DFT results

With DFT (r2SCAN), we obtain for Chevrel phase LiMo6Se8 (remark: the magnetic order is undecided) a magnetic moment of 0.0 μ_B/atom.
With r2SCAN+rVV10, we obtain for orthorhombic Y4NiTe3 in Cmmm, #65 a Vzz(Ni) of -2.52 ×10²¹ V/m², a ηQ(Ni) of 0.28, a Ni quadrupolar coupling magnitude of 9.87 MHz and a highest Ni NQR frequency of 5.00 MHz.
Calculations on trigonal CsMgMoCl6 in P312, #149 with r2SCAN+U+rVV10 yield a Mo–Cl nearest-neighbor distance of 2.47 Å, a Mg–Cl nearest-neighbor distance of 2.50 Å and a Cs–Cl nearest-neighbor distance of 3.42 Å.
Calculations on tetragonal CaAu2ZnAl in I-4m2, #119 with DFT (r2SCAN) yield a volume-normalised absorption cross-section of a small spherical particle in water over 400–700 nm of 26 μm²/μm³ and a volume-normalised absorption cross-section of a small spherical particle in water over 700–1350 nm of 3.4 μm²/μm³.